Computed values

We ran r2SCAN+rVV10 on BiSnF5 in #4 and found that its magnetic moment is 0.00 Bohr magnetons per atom.

When H5BNCl in #36 is calculated with r2SCAN+rVV10, the principal component of the electric field gradient at the nitrogen site is -2.66 ×10²¹ V/m², the EFG asymmetry parameter η at the N site is 0.06, the magnitude of the N quadrupole coupling constant is 1.31 MHz, the highest N NQR frequency is 1.01 MHz, the principal component of the electric field gradient at the boron site is -2.26 ×10²¹ V/m² and the EFG asymmetry parameter η at the B site is 0.97.

When ZrTi2InC in #123 is calculated with DFT (r2SCAN), the principal component of the electric field gradient at the carbon site is 0.38 ×10²¹ V/m² and the EFG asymmetry parameter η at the C site is 0.00.

We ran DFT (r2SCAN) on Mn3Fe in Pmmm (remark: metallic, and in good metals electrons carry most of the heat) and found that its bulk modulus divided by modulus of rigidity is 1.55, its v_l is 4.77 km s⁻¹, its v_t is 2.81 km s⁻¹, its Debye sound velocity v_D is 3.12 km s⁻¹, its Debye temperature (Θ_D) is 392 K and its κ_L,min is 1.0 W/mK.

When Rb4KHg3F12 in #229 is calculated with DFT (r2SCAN) (remark: metallic, and in good metals electrons carry most of the heat), the bulk modulus divided by modulus of rigidity is 4.15, the v_l is 3.38 km s⁻¹, the v_t is 1.45 km s⁻¹, the Debye sound velocity v_D is 1.63 km s⁻¹, the Debye temperature (Θ_D) is 182 K and the κ_L,min is 0.49 W/mK.

When a (10-10)-oriented Sc2GeS surface in #166 (film thickness 5.4 Å) is calculated with DFT-PBEsol, the surface energy is 1.67 J m-2.

When Hf2ZrTi3N6 in C2/m (-1.6% uniaxial strain along [100]) is calculated with DFT-PBEsol, the D(E) averaged from about 0.4 eV below to about 0.4 eV above E_F is 0.377 states/eV per atom, the E_strained − E_unstrained is 3.307 meV/atom and the σ_uniaxial (tensile > 0) is -6.414 GPa.

When Zr3Pd4Bi4 in #121 is calculated with DFT (r2SCAN), the bandgap pressure coefficient α_P is 17.3 meV/GPa, the calculated band gap volume deformation potential is -1.72 eV, the calculated hydrostatic deformation potential of the lowest direct gap (dE/d ln V) is -1.78 eV and the modulus of hydrostatic compression is 99.8 GPa.

When Fr2Cs3NaH6 in Cm is calculated with r2SCAN+SOC, the electron effective mass m* is 0.45 m_0.

We ran DFT (r2SCAN) on the (001) surface of MnPd5Cd4 in P2/m and found that its r2SCAN E_ads(H2S, molecular) is -0.38 eV.

When LaAg4In in #216 is calculated with hybrid DFT (HSE06), the calculated band gap is 0.26 eV.

We ran DFT (r2SCAN) on BaMgPt2Ga2 in #164 and found that its CIE L* is 81, its a* value is -4, its b* is 15 and its colour coordinate C* (CIELAB) is 16.